VCu2LiSe3S (Cm, no. 8)
functional: PBEsol
conventional cell volume (Z = 2): 359.3 Å³

Fe (Fm-3m, no. 225)
functional: EAM (force field)
unit cell volume (4 atoms): 48.96 Å³

TaWSSe3 (P3m1)
functional: PBE+D3(BJ)
volume of the conventional unit cell: 119.4 Å³
number of formula units Z: 1

Nb3Te2 (I4/mmm, no. 139)
functional: rev-vdW-DF2
volume of the conventional unit cell (10 atoms): 223.3 Å³

ZrMg2Sc3 (P4/mmm, no. 123)
functional: r2SCAN
cell volume V: 142.1 Å³
number of atoms in the cell: 6

MnPbNa2P2O8 (P-3m1, no. 164)
functional: SevenNet-l3i5 (machine-learned potential)
volume of the conventional unit cell: 180.0 Å³
number of atoms in the cell: 14
volume per atom: 12.86 Å³

Hg2CuTi-type AlCoTi2
functional: PBEsol
cell volume V (Z = 4): 222.3 Å³
volume per atom: 13.90 Å³

SnC (P2/m)
functional: r2SCAN
volume of the conventional unit cell: 91.87 Å³
number of atoms in the cell: 4
volume per atom: 22.97 Å³

Na2TlPO4 (I-42m)
functional: r2SCAN
unit cell volume: 230.4 Å³
number of formula units Z: 2

CF5NS2 (P-1, no. 2)
functional: HSE06+D3
volume of the conventional unit cell (Z = 2): 279.7 Å³

Co2Pt2GeSi3 (Pm, no. 6)
functional: optB88-vdW
unit cell volume (8 atoms): 112.5 Å³
volume per atom: 14.06 Å³

B2 IrLu
functional: PET-OMat-S (machine-learned potential)
unit cell volume: 37.72 Å³
number of formula units Z: 1